DFT results

CoGa5 in I4/mcm, (001) surface, ending in half a plane of Ga over 2 Ga | DFT-r2SCAN | surface energy: 1.05 J m⁻²
bixbyite indium oxide in Ia-3, N<sub>i</sub> | DFT-HSE06 (remark: further charges may be stable) | zero-phonon line (ZPL) for electron capture at q = +3: 1.55 eV | d<sub>FC</sub> (electron capture, initial charge state +3): 1.32 eV | average vibrational quantum for electron capture by a centre of charge +3: 112 meV | classical nonradiative multiphonon (NMP) barrier for electron capture in charge state +3: 0.01 eV
BaPtP (barium platinum phosphide) in P2<sub>1</sub>/c | r²SCAN+rVV10 | V<sub>zz</sub> at the Ba nucleus: -5.00 ×10²¹ V/m² | EFG asymmetry parameter η at the Ba site: 0.36 | magnitude of C<sub>Q</sub>(Ba): 28.5 MHz | maximum barium nuclear quadrupole resonance (NQR) frequency: 14.6 MHz | V<sub>zz</sub> at the P nucleus: -3.46 ×10²¹ V/m² | EFG asymmetry parameter η at the P site: 0.95
SrLa3Mn3CrO12 in R3 | DFT-HSE06 | largest sphere-integrated Mn moment magnitude: 3.77 μB | largest sphere-integrated Cr moment magnitude: 2.38 μB
Ba3B2N4 in P212121, at 300 K | DFT-r2SCAN | cutoff frequency for 50% of the phonon heat transport in 100 nm grains: 39 cm^-1 | cutoff frequency for 90% of the phonon heat transport in 100 nm grains: 109 cm^-1
K<sub>7</sub>O<sub>2</sub>ICl<sub>2</sub> in I4/mmm | r²SCAN + spin-orbit coupling | spin splitting of the valence band: 0.00 meV | valence-band spin-splitting coefficient α: 0.00 eV Å | conduction band spin-splitting energy: 0.00 meV | linear spin-splitting coefficient of the conduction band: 0.00 eV Å
Ca<sub>3</sub>MgPt<sub>3</sub> intermetallic in Cmcm | DFT-r2SCAN | mean Bader atomic volume of calcium: 14.3 Å³ | mean Bader atomic volume of magnesium: 8.1 Å³ | mean Bader atomic volume of platinum: 35.3 Å³
SrHe<sub>2</sub>TiF<sub>6</sub> in Fm-3m, on the lattice of CaHe2TiF6 | DFT-r2SCAN | minimum optical phonon frequency ω<sub>min</sub> at the Γ point (imaginary modes negative): -99.98 cm^-1 | orientationally averaged electronic relative permittivity ε<sub>r</sub>,∞: 2.100 | polarization-averaged long-wavelength refractive index: 1.449 | refractive index difference n<sub>e</sub> − n<sub>o</sub>: 0.000
SrY<sub>2</sub>F<sub>8</sub> (strontium yttrium fluoride) in C2/m | DFT-r2SCAN | bulk modulus B<sub>0</sub>: 80 GPa
RbCuCdO<sub>2</sub> (rubidium copper cadmium oxide) in P2/c | DFT-r2SCAN | V<sub>zz</sub> at the Rb nucleus: -3.33 ×10²¹ V/m² | EFG asymmetry parameter η at the Rb site: 0.95 | magnitude of C<sub>Q</sub>(Rb): 10.8 MHz | maximum rubidium nuclear quadrupole resonance (NQR) frequency: 6.13 MHz | V<sub>zz</sub> at the Cu nucleus: -9.96 ×10²¹ V/m² | EFG asymmetry parameter η at the Cu site: 0.18
KTc(PO<sub>4</sub>)<sub>2</sub> in R-3 | DFT-r2SCAN | magnetization M: 0.17 μB/atom
rock-salt magnesium oxide, Co<sub>i</sub> | r²SCAN with HSE06 band edges (remark: further charges may be stable) | zero-phonon line (ZPL) for electron capture at q = +2: 3.81 eV | d<sub>FC</sub> (electron capture, initial charge state +2): 1.52 eV | average vibrational quantum for electron capture by a centre of charge +2: 74 meV | classical nonradiative multiphonon (NMP) barrier for electron capture in charge state +2: 0.86 eV | PL band maximum ħω_max for radiative capture of a CBM electron in charge state +2: 2.29 eV | luminescence band width at 300 K for capture of an electron by the defect with charge +2: 0.84 eV